{"formula": "Hg3S2Te", "sg": "C2", "xc": "r2SCAN+rVV10", "unit cell volume [Å³]": 317.3, "number of atoms in the cell": 12}
{"formula": "PtSiY2", "sg": "Amm2", "xc": "mBEEF", "cell volume (8 atoms) [Å³]": 178.5}
{"formula": "Ag2SnTe2", "sg": "P-3m1", "xc": "r2SCAN+rVV10", "cell volume V (10 atoms) [Å³]": 272.3}
{"formula": "L12 Pt3Zn", "xc": "CHGNet 0.3.0 (machine-learned potential)", "conventional cell volume (4 atoms) [Å³]": 60.86, "volume per atom [Å³]": 15.22}
{"formula": "C2HfSi", "sg": "P3m1", "xc": "GGA-PBEsol", "unit-cell volume [Å³]": 52.15, "number of formula units Z": 1}
{"formula": "LiCu2VSe4", "sg": "P-42m", "xc": "HISS+SOC", "unit cell volume (8 atoms) [Å³]": 197.9}
{"formula": "Li6CS", "sg": "P-6m2", "xc": "r²SCAN", "remark": "doubtful", "unit cell volume [Å³]": 96.76, "number of atoms in the cell": 8}
{"formula": "NaP4Ru4", "sg": "P4/nmm", "xc": "r2SCAN+rVV10", "cell volume V (18 atoms) [Å³]": 292.3}
{"formula": "Na4O5U", "sg": "I4/m", "xc": "r²SCAN", "unit cell volume (20 atoms) [Å³]": 259.8, "volume per atom [Å³]": 12.99}
{"formula": "AgO5Se2", "sg": "C2/c", "xc": "r2SCAN+D3(BJ)", "volume of the conventional unit cell (Z = 4) [Å³]": 478.8, "volume per atom [Å³]": 14.96}
{"formula": "In2Ga3As5", "sg": "C2", "xc": "GGA-PBEsol", "volume of the unit cell (20 atoms) [Å³]": 494.9}
{"formula": "La2Pt3SnSi4", "sg": "P-4m2", "xc": "r²SCAN", "cell volume [Å³]": 191.4, "number of formula units Z": 1}
{"formula": "MgPd3Sc2", "sg": "P4/mmm", "xc": "MACE-MPA-0 (machine-learned potential)", "volume of the unit cell [Å³]": 105.2, "number of atoms in the cell": 6}
{"formula": "MoO6Sr4", "sg": "R-3c", "xc": "r²SCAN", "volume of the conventional unit cell (hexagonal axes, Z = 6) [Å³]": 997.9, "volume per atom [Å³]": 15.12}
{"formula": "As6NPSn4Zn4", "sg": "P1", "xc": "PET-OMat-S (machine-learned potential)", "volume of the conventional unit cell [Å³]": 383.7, "number of formula units Z": 1}
{"formula": "Mg4LaCd", "sg": "P4/mmm", "xc": "r2SCAN+rVV10", "cell volume (Z = 1) [Å³]": 145.8}